Ba2ScO3F (space group I4mm), Ba vacancy, site 2a at 0 0 0, in the growth that favours it most by r²SCAN with HSE06 band edges -> formation energy with the Fermi level at midgap 0.32 eV
triclinic Pr2MoB2O9 (space group P-1, No. 2), O vacancy, 2i site at (0.36, 0.06, 0.38), under the growth conditions most favorable for the defect by r²SCAN with HSE06 band edges (remark: further charges may be stable) -> formation energy with the Fermi level at midgap 1.80 eV